DFT results

| crystal | symmetry | system | method | calculated electronic band gap [eV] | lab value |
|---|---|---|---|---|---|
| BiBr<sub>2</sub>F | Immm, orthorhombic | - | r²SCAN+rVV10 | 3.00 | - |
| CsLiSe | P4/nmm, tetragonal | - | hybrid DFT (HSE06) | 3.28 | - |
| PbAl<sub>2</sub>I<sub>2</sub>Br<sub>6</sub> | C2/m, monoclinic | - | hybrid DFT (HSE06) | 3.96 | - |
| KTaO3 | Pm-3m | - | r²SCAN+rVV10 | 2.63 | band gap 3.62 eV (perovskite, cubic, 286 K, second of two analyses, Faraday effect) |
| half-Heusler NbIrGe | - | +3% uniaxial strain along [111] | TM | 0.60 | - |
| Ca<sub>4</sub>Ta<sub>6</sub>O<sub>19</sub> | I23, cubic | - | hybrid DFT (HSE06) | 4.33 | - |
| KHfS2 | R-3m | - | OFR2 | 0.00 | - |
| La<sub>4</sub>Bi<sub>2</sub>O<sub>9</sub> | P1, triclinic | - | hybrid DFT (HSE06) | 3.61 | - |